## CuAg₃ (Pmm2)
GGA-PBEsol results
unit-cell volume: 61.91 Å³
number of atoms in the cell: 4

## Mn₃SnP₄O₁₆ (Pm)
r2SCAN+U results
unit cell volume (24 atoms): 287.3 Å³
volume per atom: 11.97 Å³

## RhV (Pmma)
HSEsol results
volume of the conventional unit cell (Z = 6): 155.1 Å³
volume per atom: 12.93 Å³

## MgPbF4 (P4/mmm)
PET-MAD-S 1.6 (machine-learned potential) results
volume of the unit cell (6 atoms): 80.22 Å³

## CoICl (Cc)
r2SCAN+U results
volume of the unit cell: 408.0 Å³
number of formula units Z: 4

## Hf2FeIn (P4/mmm)
r²SCAN results
conventional cell volume: 73.84 Å³
number of atoms in the cell: 4

## InAgRuLa₂ (P2₁/m)
r²SCAN results
conventional cell volume (10 atoms): 262.0 Å³

## NiRuGe₄ (R3̄m)
MACE-MPA-0 (machine-learned potential) results
volume of the conventional unit cell (hexagonal axes): 298.3 Å³
number of formula units Z: 3

## ordered ZnP₀.₅As₁.₅ (Cmc2₁)
GGA-PBEsol results
unit cell volume: 512.8 Å³
number of atoms in the cell: 24
volume per atom: 21.37 Å³

## Ba5Fe11O20(BO3) (R3)
r²SCAN results
unit cell volume (hexagonal axes): 1747 Å³
number of formula units Z: 3

## face-centered cubic Pd
r2SCAN+rVV10 results
unit cell volume: 58.89 Å³
number of atoms in the cell: 4

## Sn₄Au₃AgSb₄ (P4̄3m)
optB88-vdW results
cell volume V (12 atoms): 328.3 Å³